Simulation summary

With DFT-r2SCAN, we obtain for tetragonal HfCuGe2 (space group P4/nmm, no. 129) a median phonon energy weighted by contribution to the resistivity at 77 K of 15 meV.
With DFT-r2SCAN, we obtain for tetragonal Ca2Ag3InAl4 (space group P-4m2, no. 115) an electronic DOS at the Fermi energy of 0.43 per eV per atom.
With r2SCAN+U, we obtain for FeP2O7 (space group P21/m) an average volume per atom of 14.1 A^3/atom.
With DFT-r2SCAN, we obtain for amorphous Fe-B-Nb (15 at.% B and 11 at.% Nb, balance Fe) (remark: a learned potential made the glass) a material density of 7.61 g/cm^3.
Calculations on trigonal Sr3Al2MoO9 (space group P-3m1, no. 164) with DFT-r2SCAN yield a one-dimensional rms displacement of Sr atoms at 0 K of 0.038 Å, a one-dimensional rms displacement of Al atoms at 0 K of 0.043 Å, a one-dimensional rms displacement of Mo atoms at 0 K of 0.029 Å and a one-dimensional rms displacement of O atoms at 0 K of 0.055 Å.
With r2SCAN+U, we obtain for trigonal KSrUBr6 (space group P-31c, no. 163) a modulus of the U atomic spin moment with SO coupling of 2.68 Bohr magnetons and a total spin magnetization with SOC of 2.90 μB per formula unit.
Calculations on triclinic Pt2Ag13 (space group P-1, no. 2) with DFT-r2SCAN yield a N(EF) with SOC of 0.26 per eV per atom.
Calculations on monoclinic Y2AgAl3 (space group Cm, no. 8) with DFT-r2SCAN yield a total magnetic moment per atom of 0.09 Bohr magnetons per atom.
Calculations on a substitutional fluorine impurity at the selenium site (FSe) in tetragonal Li8N2Se (space group I4_1md, no. 109) with r2SCAN with HSE06 band edges yield a no. of unpaired electrons for defect charge +1 of 0.00, a no. of unpaired electrons for defect charge 0 of 1 and a no. of unpaired electrons for defect charge -1 of 0.00.
Calculations on tetragonal Sr2CaBiN (space group P4/mmm, no. 123) with r2SCAN+rVV10 shifted to the HSE06 gap yield a calculated absorption edge offset above Eg of 0.05 eV, a photon energy hν at the 10 per micron onset of direct absorption of 2.03 eV, a 589 nm absorption coefficient due to k-conserving transitions of 12 per μm and an ideal solar cell efficiency for a 0.5 μm thick absorber with direct absorption only of 19.4 %.
With r2SCAN+U, we obtain for mawbyite (PbFe2(AsO4)2(OH)2) a H NQCC (absolute value) of 0.244 MHz, a highest H NQR frequency of 0.186 MHz, a zz component of the As electric-field-gradient tensor in its principal axis system of -7.31 ×10²¹ V/m², an asymmetry parameter of the electric field gradient at As of 0.80, an As NQCC (absolute value) of 55.0 MHz and a highest As NQR frequency of 30.3 MHz.
With AMSET without the carriers' screening of phonons (r2SCAN's bands fitted to HSE06's, with spin-orbit coupling), we obtain for cubic barium tin oxide (space group Pm-3m, no. 221) a ratio of POP to total scattering rate for holes in the pristine crystal at T = 900 K of 97 %, a ratio of the maximum p-type power factor along the best axis to the worst-axis power factor at the same carrier concentration (AMSET, 900 K) of 1.0, a peak thermoelectric power factor (PF) for holes along the most favorable axis calculated with AMSET at 900 K of 6.1 μW/(cm K²), a hole conductivity σp from AMSET (10¹⁹ holes/cm³, 900 K) of 1 S/cm and a hole drift mobility μ computed using AMSET at a carrier density of 10¹⁹ cm⁻³ and 900 K of 1 cm²/Vs.